Calculated properties

Fe3Mn2 (I4/mmm) by PBEsol+DMFT -> largest lasting moment of a d shell in the paramagnet 1.590 μB, largest instantaneous moment of a d shell 2.343 μB
VCu3 (P63/mmc), on the lattice of VPd3 by PBEsol+DMFT -> largest lasting moment of a d shell in the paramagnet 3.108 μB, largest instantaneous moment of a d shell 3.346 μB